DFT results

Mg3Au2In (space group Pmc21)
functional: r2SCAN
cell volume V (12 atoms): 236.6 Å³

Li7Mn20O40 (space group Cm)
functional: r²SCANh
unit cell volume (Z = 2): 1365 Å³
volume per atom: 10.19 Å³

TiCoGe (space group P-62m)
functional: r2SCAN
volume of the unit cell (Z = 3): 122.9 Å³

GdFe2GeC (space group Cmcm)
functional: r2SCAN
unit cell volume: 288.2 Å³
number of atoms in the cell: 20

B1 KBr
functional: PBE0
unit cell volume (Z = 4): 295.6 Å³

MnRhPtAl (space group F-43m)
functional: r²SCAN-L
unit-cell volume (16 atoms): 227.8 Å³
volume per atom: 14.24 Å³

CaCo2As2 (space group I4/mmm)
functional: r2SCAN
volume of the unit cell (10 atoms): 161.7 Å³

LaVS4 (space group P21/m)
functional: r²SCAN+rVV10
unit cell volume (12 atoms): 244.1 Å³